Computed values

Within r2SCAN, TlSc2F7 (Cmmm) is found to have an average on-site harmonic force constant for thallium of 35 N/m, an average on-site harmonic force constant for scandium of 286 N/m and an average on-site harmonic force constant for fluorine of 110 N/m.

Within r2SCAN, WMo2Al (P42/mmc) is found to have a ΔEf of -0.20 eV/atom.

Cr2WNi9 (P-3m1) was studied in PBEsol+DMFT, where its largest lasting magnetic moment of any d shell in the paramagnetic regime equals 3.273 μB and its maximum short-time (τ = 0) d-shell moment equals 3.582 μB.

Within r2SCAN, a MgIrAsO6(10-10) slab (P-31c) (terminated by AsO2 (out of IrAsO4), with IrO2 (out of IrAsO4) and Mg2O4 beneath) is found to have a surface energy per unit area of 1.16 J/m2.

La6AgAu3 (P21/m) was studied in r2SCAN, where its volume per atom equals 29.6 Å³ per atom.

BaPt2B (Ima2) was studied in r2SCAN, where its stiffness coefficient c11 equals 178 GPa, its stiffness coefficient c12 equals 77.7 GPa, its stiffness coefficient c13 equals 62.2 GPa, its stiffness coefficient c22 equals 125 GPa, its stiffness coefficient c23 equals 85.4 GPa and its stiffness coefficient c33 equals 103 GPa.

Sr2CaAl3 (P4/mmm) (on the lattice of Sr2CaMg3) was studied in revTPSS, where its electronic DOS in a window of about ±0.2 eV centered on the Fermi energy equals 0.634 states/eV per atom.

SrSn2As2 (R-3m) was studied in r2SCAN+rVV10, where its CIE L* equals 74, its CIE 1976 a* coordinate equals 1, its b* equals -8 and its C*ab equals 8.

a Li3SrMnN3(10-14) slab (R-3) (terminated by Li (out of LiN), with N (out of LiN) and Li beneath) was studied in r2SCAN, where its local magnetic moment of the topmost Mn atoms equals 0.85 μB.

C8H12CuN6O6S2 (P21/c) was studied in r2SCAN+rVV10, where its magnetic moment at the Cu site equals 0.64 μB.

ScUS3 (Cmcm) was studied in r2SCAN, where its calculated bandgap energy equals 0.23 eV.

Within r2SCAN+rVV10, a Tb(0001)/KLaO2(0001) junction (remark: this method failed a lab check: work of separation) is found to have a work of separation of 0.24 J/m2.

Within r2SCAN, Cd3CaO4 (Cmmm) ((001) plane strained biaxially by +1%) is found to have a volume per atom of 13.5 Å³ per atom.

MnRu2 (Cmcm) was studied in anisotropic Eliashberg theory in PBEsol, where its superconducting transition temperature from anisotropic Eliashberg theory equals 2.3 K.

Within HSE06, K2CdZr3S8 (R3m) is found to have a calculated bandgap energy of 1.99 eV.

Within r2SCAN, Mn6FeCo5 (Immm) is found to have a N(EF) of 0.56 per eV per atom.